Simulation summary

| Formula | Space group | Functional | Remark | Net magnetic moment [μB per formula unit] |
|---|---|---|---|---|
| Co₂BaGe | P6₃/mmc | DFT-r2SCAN | another spin order may be lower | 3.34 |
| Zr₂Sc₇Cl₁₁ | Amm2 | DFT-r2SCAN | - | 0.85 |
| TlV₄O₁₀ | C2/m | DFT-r2SCAN | other calculations of this phase find no net moment | 1.01 |
| WFe2B | Cmcm | DFT-r2SCAN | - | 0.00 |
| LiNi5F12 | Cmmm | PBE+U | another spin order may be lower | 9.0 |
| In₃RuY₄ | P4/mmm | DFT-r2SCAN | the magnetic order is undecided | 0.4 |
| RuZn | Pm-3m | MS-PBEl | doubtful | 1.00 |
| Nb₂Sn₃ZnO₉ | Cm | DFT-r2SCAN | - | 0.00 |
| PuAgH₂Cl₈ | P-1 | r2SCAN+rVV10 | - | 3.0 |
| ZrThLu₂Sb₂ | P222₁ | r2SCAN+rVV10 | - | 0.00 |
| IrF₅ | Cmc2₁ | DFT-r2SCAN | - | 0.00 |
| MnAg₈Se₆ | Pmn2₁ | DFT-r2SCAN | - | 3.0 |
| Ga₃Fe₂Y₃O₁₂ | Ia-3d | r2SCAN+U | - | 0.00 |
| Al₄AuNi | I4₁/amd | DFT-r2SCAN | - | 0.00 |
| CsVS3 | P-1 | DFT (LDA) | - | 0.27 |
| BiSnW₈ | I4mm | r2SCAN+rVV10 | - | 0.00 |
| GaCu₂Mn | Fm-3m | DFT-HSE06 | - | 4.27 |
| MoV₂BaO₈ | C2/m | DFT-r2SCAN | other calculations of this phase find no net moment | 2.00 |
| Zn₃BeNi₄ | P4/mmm | DFT-r2SCAN | - | 0.00 |
| 2H-VS₂ | - | r2SCAN+rVV10 | other calculations of this phase find no net moment | 0.96 |
| MnMoO₄ | Cmmm | DFT-PBEsol | - | 2.44 |
| ZnCu₂Pt₂ | I4/mmm | DFT-r2SCAN | - | 0.00 |
| PtMoS₃Se | Pm | DFT (LDA) | - | 0.00 |
| NbTlOF₄ | C2 | r2SCAN+rVV10 | - | 0.00 |